Simulation summary

According to DFT-r2SCAN, PtZnGa intermetallic (space group Cm, #8) has an ε2 at 0.5 eV excluding the intraband (Drude) term of 58, an ε2 at 0.75 eV excluding the intraband (Drude) term of 33, an ε2 at 1 eV excluding the intraband (Drude) term of 28, an ε2 at 1.25 eV excluding the intraband (Drude) term of 26, an ε2 at 1.5 eV excluding the intraband (Drude) term of 19 and an ε2 at 2 eV excluding the intraband (Drude) term of 9.0.

At the SG4 level, alpha-VIr (space group Cmmm) (-0.5% uniaxial strain along [100]) (remark: doubtful: the average over energy may be far from the value at the Fermi level itself, and can even change the other way) shows a DOS near EF (about ±0.2 eV) of 0.675 states/eV per atom.

According to vdW-DF3-opt2, the rubidium copper chloride Rb₂CuCl₄ (space group Cmce, #64) has an enthalpy of formation of -1.5 eV atom⁻¹.

According to DFT-r2SCAN, V₆Mn₅Ga intermetallic (space group Immm, #71) has a principal component of the electric field gradient at the gallium site of -0.41 ×10²¹ V/m², an asymmetry parameter of the electric field gradient at Ga of 0.35, a magnitude of the Ga quadrupole coupling constant of 1.71 MHz and a highest Ga NQR frequency of 0.871 MHz.

According to DFT-PBEsol, Ba₃PCl₃ (space group Pm-3m, #221) has a hole conductivity effective mass (directional harmonic mean) of 0.337 m₀, an arithmetic mean of the Voigt and Reuss shear moduli of 17.82 GPa, a VRH-averaged elastic modulus E of 45.16 GPa, a single-crystal elastic constant C11 of 78.22 GPa and a single-crystal elastic constant C12 of 9.47 GPa.

According to DFT-r2SCAN, the nickel palladium antimonide NiPd₂Sb₂ (space group Ibam, #72) has a principal component of the electric field gradient at the nickel site of -3.12 ×10²¹ V/m², an asymmetry parameter of the electric field gradient at Ni of 0.66, a magnitude of the Ni quadrupole coupling constant of 12.2 MHz, a highest Ni NQR frequency of 6.55 MHz, a principal component of the electric field gradient at the palladium site of 4.17 ×10²¹ V/m² and an asymmetry parameter of the electric field gradient at Pd of 0.54.

At the r²SCAN with HSE06 band edges level, an Al dopant on a Mg site (Al_{Mg}) in magnesium tin phosphide MgSnP₂ (space group I-42d, #122) (in the growth that favours it most) shows a ΔEf(q = +1) with the Fermi energy at the VBM of -0.79 eV and a ΔEf(q = 0) with the Fermi energy at the VBM of 1.27 eV.

At the DFT-HSE06 level, the lanthanum yttrium lithium sulfide La₂Y₃LiS₈ (space group P1, #1) (remark: doubtful: the cell and its end members may not have kept one structure) shows an enthalpy of mixing ΔH_mix from the I-4 end members La₅LiS₈ and Y₅LiS₈ of 14.61 meV/atom.

At the r²SCAN+rVV10 with HSE06 band edges level, tetragonal MoSi₂(001) on top of β-SiB₃(100), lattice match 2 (remark: this method failed a lab check: a barrier's change between two metals on one substrate) shows an n-type Schottky barrier of 1.09 eV and a p-type Schottky barrier of 1.10 eV.

According to DFT-r2SCAN, Ca₂Ag₃Au intermetallic (space group Cm, #8) has a density of states at the Fermi level of 0.33 per eV per atom.

At the DFT-r2SCAN level, MnNi₆Al intermetallic (space group P4/mmm, #123) shows a mean Bader charge on manganese atoms of 0.69 e, a mean Bader charge on nickel atoms of -0.46 e and a mean Bader charge on aluminum atoms of 2.04 e.

At the r²SCAN+SOC level, holes in Rb3ScCl6 (space group Fm-3m) shows a maximum S²σ/τ at room temperature of 18 ×10¹⁰ W/(m K² s), a maximum S²σ/τ at 600 K of 22 ×10¹⁰ W/(m K² s) and a maximum S²σ/τ at 900 K of 22 ×10¹⁰ W/(m K² s).

According to DFT-r2SCAN, BaSrZn₄Bi₄ intermetallic (space group P4/mmm, #123) (1 + 1 superlattice) has an enthalpy of formation of -0.4 eV atom⁻¹.

At the r²SCAN+rVV10 level, K₂YbMgBi₂ intermetallic (space group P-4m2, #115) (at 600 K) shows a 50% thermal conductivity accumulation frequency at 100 nm grain size of 27 cm^-1 and a 90% thermal conductivity accumulation frequency at 100 nm grain size of 63 cm^-1.

According to DFT-PBEsol, a neutral Ti vacancy (14-fold site) in Ti2Ni2Cu2InAl (space group P-4m2) (32-atom cell, from the pure elements) has a formation enthalpy of 2.3 eV.

At the DFT-r2SCAN level, ScV₂Pt₉ intermetallic (space group P4/mmm, #123) shows an intraband plasma frequency of 3.38 eV, a root-mean-square Fermi velocity of 2.68 ×10⁵ m/s, a ρ0 × λ of 13.8 ×10⁻¹⁶ Ω m², a smallest principal plasma frequency of 2.96 eV, a plasma frequency along the direction where it is highest of 3.57 eV and a ρ0λ along the best axis of 12.3 ×10⁻¹⁶ Ω m².